When MoNb2Ti (#216) is calculated with DFT (r2SCAN), the total spin moment is 0.00 μB/formula unit.
We ran r2SCAN+rVV10 on Si2Cl3F (#8) and found that its total magnetic moment per formula unit is 0.00 μB.
When VTi15O24 (#1) is calculated with DFT (r2SCAN) (remark: the magnetic order is undecided), the magnetic moment per formula unit is 1.82 μB.
We ran DFT (r2SCAN) on Au2F5 (P-1) and found that its magnetic moment is 0.00 μB per formula unit.
When GaAgO2 (#33) is calculated with DFT (r2SCAN), the net magnetic moment is 0.00 μB/formula unit.
When Sr3B2O6 (#58) is calculated with DFT (r2SCAN), the total magnetic moment is 0.00 μB/formula unit.
We ran DFT (r2SCAN) on Rh6TaB3 (#186) and found that its magnetic moment is 0.00 μB/formula unit.
We ran r2SCAN+rVV10 on AgRbTe (#62) and found that its magnetic moment per formula unit is 0.00 μB.